First-principles data

Ag(110) covered by CrO2(110), fit 2
functional: r2SCAN+rVV10
work of separation: 1.67 J/m²
shortest distance across: 2.38 Å
contact potential: 1.79 eV

NaLuS2(0001) covered by Mo2C(101)
functional: r2SCAN+rVV10
remark: this method failed a lab check: work of separation
work of separation: 1.11 J/m²

Pb2O3(100) covered by GaP(110)
functional: r2SCAN+rVV10
work of separation: 1.39 J/m²
shortest distance across: 1.58 Å
interface dipole: 0.14 eV

MgI2(0001) covered by YOF(0001)
functional: r2SCAN+rVV10
work of separation: 0.20 J/m²
shortest distance across: 3.27 Å
interface dipole: 0.14 eV

SnNb2O6(100) covered by SrCu2O2(100)
functional: r2SCAN+rVV10
work of separation: 0.87 J/m²
shortest distance across: 1.89 Å
interface dipole: -0.07 eV

InGaP2(112) [zincblende (110)] covered by Sr(10-11)
functional: r2SCAN+rVV10
remark: this method failed a lab check: work of separation
work of separation: 1.59 J/m²

P63mc ZnO(11-20) on P63mc InN(10-10)
functional: r2SCAN+rVV10
work of separation: 1.47 J/m²
shortest distance across: 1.97 Å
interface dipole: 0.31 eV

P4/mmm SrNb4O6(001) on R-3m PdCoO2(01-12)
functional: r2SCAN+rVV10
work of separation: 1.72 J/m²
shortest distance across: 2.49 Å
contact potential: -3.20 eV

Cu2MgSiS4(010) covered by t-ZrO2(101)
functional: r2SCAN+rVV10
work of separation: 0.871 J/m²
shortest distance across: 2.03 Å
interface dipole: -0.757 eV

Cu(001) on top of ζ-Fe2N-structured W2C(111)
functional: r2SCAN+rVV10
work of separation: 3.35 J/m²
work of adhesion (at most twice the metal's surface energy): 3.35 J/m²
contact angle: 49 degrees
spacing: 1.56 Å

ScTaO4(11-1) covered by CaO(100)
functional: r2SCAN+rVV10
work of separation: 1.12 J/m²
shortest distance across: 1.97 Å
interface dipole: -2.42 eV

Si(110) covered by MgI2(01-11), fit 2
functional: r2SCAN+rVV10
work of separation: 0.632 J/m²
shortest distance across: 2.56 Å
interface dipole: -0.139 eV